{"formula": "monoclinic Al2 Ga2 O8 Si1", "sg": "C2/m", "xc": "N12", "computed band gap [eV]": 3.71}
{"formula": "tetragonal ordered HgS0.4Te0.6", "sg": "I-4m2", "case": "under +2.25% shear between [001] and [110]", "xc": "SG4", "computed band gap [eV]": 0.00}
{"formula": "Rb2BePo2", "sg": "Ibam", "xc": "HSE06", "computed band gap [eV]": 2.30}
{"formula": "tetragonal ordered SrMg0.25Zn0.75", "sg": "I4/mmm", "xc": "HSE06", "computed band gap [eV]": 0.00}
{"formula": "orthorhombic Ag1 K2 S4 Sb1", "sg": "Pnn2", "xc": "HSE06", "computed band gap [eV]": 2.20}
{"formula": "monoclinic Ge1 Na2 Pu1 S4", "sg": "P2/m", "xc": "HSE06", "computed band gap [eV]": 0.94}
{"formula": "triclinic C4H5N3O2", "sg": "P1", "case": "uniaxial strain ∥ [100]: +1.5%", "xc": "HSE06+D3", "computed band gap [eV]": 3.36}
{"formula": "orthorhombic O5 Pd2 Sr3", "sg": "Immm", "xc": "HSE06", "computed band gap [eV]": 1.47}